Task: estimate the r2SCAN+rVV10 result for S2Br2 in Aea2.
Answer: cell volume V (16 atoms) 457.0 Å³

Task: estimate the MACE-MPA-0 (machine-learned potential) result for Nb<sub>4</sub>N<sub>5</sub> in I4/m, No. 87.
Answer: cell volume V (Z = 2) 206.1 Å³ and volume per atom 11.45 Å³

Task: estimate the LDA result for SnPbC<sub>3</sub>Si<sub>3</sub> in Pm, No. 6.
Answer: unit cell volume (Z = 1) 120.9 Å³ and volume per atom 15.11 Å³

Task: estimate the r2SCAN result for ScTlSe<sub>2</sub> in R-3m, No. 166.
Answer: unit cell volume (hexagonal axes) 314.5 Å³ and number of formula units Z 3

Q: What does PBE give for YGaN<sub>2</sub> in P3m1, No. 156?
A: The unit cell volume is 60.96 Å³ and the number of formula units Z is 1.

Q: What does r2SCAN give for Nb<sub>3</sub>In in Cmmm, No. 65?
A: The unit cell volume is 151.1 Å³, the number of atoms in the cell is 8 and the volume per atom is 18.88 Å³.

Task: estimate the r2SCAN result for PtSbSe in P2<sub>1</sub>2<sub>1</sub>2<sub>1</sub>, No. 19.
Answer: unit cell volume 269.6 Å³ and number of formula units Z 4

Q: What does r2SCAN+rVV10 give for Ba<sub>3</sub>SbI<sub>3</sub> in Pmmm, No. 47?
A: The cell volume (7 atoms) is 340.6 Å³ and the volume per atom is 48.65 Å³.

Task: estimate the r2SCAN result for Zr<sub>2</sub>B in I4/m, No. 87.
Answer: volume of the conventional unit cell 197.8 Å³ and number of formula units Z 4

Q: What does HSE06 give for PbHgOCl2 in Pmma?
A: The unit-cell volume is 229.4 Å³, the number of formula units Z is 2 and the volume per atom is 22.94 Å³.

Task: estimate the r2SCAN+D4 result for Bi<sub>10</sub>Se<sub>3</sub> in R-3m, No. 166.
Answer: cell volume (hexagonal axes, Z = 3) 1296 Å³

Task: estimate the HSE06 result for Zn<sub>3</sub>CdGa<sub>2</sub>N<sub>2</sub>O<sub>4</sub> in P1, No. 1.
Answer: cell volume V 149.6 Å³ and number of formula units Z 1

Task: estimate the PBEsol result for Ca<sub>2</sub>MgCo<sub>2</sub> in C2/m, No. 12.
Answer: volume of the conventional unit cell (10 atoms) 198.4 Å³ and volume per atom 19.84 Å³

Q: What does r2SCAN give for TlIn<sub>3</sub>Te<sub>6</sub> in Cm, No. 8?
A: The unit cell volume is 857.6 Å³ and the number of formula units Z is 2.

Task: estimate the r2SCAN result for In<sub>6</sub>B in P6<sub>3</sub>/mmc, No. 194.
Answer: cell volume V 337.0 Å³, number of formula units Z 2 and volume per atom 24.07 Å³

Task: estimate the r2SCAN-L result for C2InSc4Si in P-6m2.
Answer: cell volume V 139.4 Å³ and number of atoms in the cell 8